Simulation summary

- SrCu2Ga (R-3m): r2SCAN ε″ (interband, 3 eV) 3.8, ε″ (interband, 5 eV) 4.5
- TiTa4Mo (C2/m): r2SCAN ε″ (interband, 0.5 eV) 83, ε″ (interband, 0.75 eV) 41, ε″ (interband, 1 eV) 29, ε″ (interband, 1.25 eV) 25, ε″ (interband, 1.5 eV) 19, ε″ (interband, 2 eV) 14
- ThFe4Al8 (I4/mmm): r2SCAN ε″ (interband, 3 eV) 18, ε″ (interband, 5 eV) 11
- AuZnGe (F-43m): r2SCAN ε″ (interband, 3 eV) 24, ε″ (interband, 5 eV) 4.3
- AgAu6Sn (Amm2): r2SCAN ε″ (interband, 0.5 eV) 114, ε″ (interband, 0.75 eV) 50, ε″ (interband, 1 eV) 37, ε″ (interband, 1.25 eV) 27, ε″ (interband, 1.5 eV) 15, ε″ (interband, 2 eV) 9.2
- BaCu3Te3 (P63/m): r²SCAN+rVV10 ε″ (interband, 3 eV) 6.1, ε″ (interband, 5 eV) 6.8
- Ti3Fe5 (P4/mmm): r2SCAN ε″ (interband, 0.5 eV) 54, ε″ (interband, 0.75 eV) 47, ε″ (interband, 1 eV) 29, ε″ (interband, 1.25 eV) 26, ε″ (interband, 1.5 eV) 23, ε″ (interband, 2 eV) 18
- Cu3Au4Ga (Cmmm): r2SCAN ε″ (interband, 3 eV) 8.1, ε″ (interband, 5 eV) 5.2
- SrMg2ZnIn (I4mm): r2SCAN ε″ (interband, 0.5 eV) 37, ε″ (interband, 0.75 eV) 19, ε″ (interband, 1 eV) 14, ε″ (interband, 1.25 eV) 13, ε″ (interband, 1.5 eV) 13, ε″ (interband, 2 eV) 13
- Sr2Ni3AgSb4 (P-4m2): r2SCAN ε″ (interband, 0.5 eV) 59, ε″ (interband, 0.75 eV) 44, ε″ (interband, 1 eV) 26, ε″ (interband, 1.25 eV) 16, ε″ (interband, 1.5 eV) 12, ε″ (interband, 2 eV) 6.3
- TaFe4Ag (F-43m): r2SCAN ε″ (interband, 3 eV) 16, ε″ (interband, 5 eV) 9.1
- LaRhCu4 (Cmmm): r2SCAN ε″ (interband, 0.5 eV) 58, ε″ (interband, 0.75 eV) 56, ε″ (interband, 1 eV) 24, ε″ (interband, 1.25 eV) 21, ε″ (interband, 1.5 eV) 32, ε″ (interband, 2 eV) 26
- LaCuAl5 (P4/mmm): r2SCAN ε″ (interband, 0.5 eV) 59, ε″ (interband, 0.75 eV) 44, ε″ (interband, 1 eV) 36, ε″ (interband, 1.25 eV) 29, ε″ (interband, 1.5 eV) 26, ε″ (interband, 2 eV) 31
- La6SbAs5 (C2/m): r²SCAN+rVV10 ε″ (interband, 0.5 eV) 9.3, ε″ (interband, 0.75 eV) 10, ε″ (interband, 1 eV) 9.7, ε″ (interband, 1.25 eV) 9.2, ε″ (interband, 1.5 eV) 9.0, ε″ (interband, 2 eV) 8.3
- LaAg12 (I4/mmm): r2SCAN ε″ (interband, 0.5 eV) 133, ε″ (interband, 0.75 eV) 96, ε″ (interband, 1 eV) 55, ε″ (interband, 1.25 eV) 30, ε″ (interband, 1.5 eV) 18, ε″ (interband, 2 eV) 11
- Zr3Al5 (Pmmm): r2SCAN ε″ (interband, 0.5 eV) 51, ε″ (interband, 0.75 eV) 34, ε″ (interband, 1 eV) 28, ε″ (interband, 1.25 eV) 23, ε″ (interband, 1.5 eV) 24, ε″ (interband, 2 eV) 20